Q: What does r2SCAN meta-GGA give for KLiPbSe2 in C2/m?
A: The r2SCAN band gap without spin-orbit coupling is 1.75 eV.